Calculated properties

compound & symmetry & case & functional & remark & peak drift velocity v$_{p}$ of electrons [10⁷ cm/s] & applied field needed to bring electrons to 90% of their highest drift velocity [kV/cm] & field E$_{p}$ at the maximum of the electron velocity-field characteristic [kV/cm] & (v$_{peak}$ − v$_{d}$(2E_peak))/v$_{peak}$ for electrons [%] & electron drift velocity under an applied field of 300 kV/cm [10⁷ cm/s] & ensemble-averaged electron energy at a field strength of 300 kV/cm [eV] \\
\hline
hexagonal Sr$_{3}$GaN$_{3}$ & P6$_{3}$/m & bands: hse06, direction: fastest, kelvin: 300, field: 300, length: 50, alpha: 2.28 & ensemble Monte Carlo (on r²SCAN's valleys corrected by HSE06, with an input set by hand) & with an input chosen by hand & 1.89 & 120 & 190 & 23 & 1.70 & 0.490 \\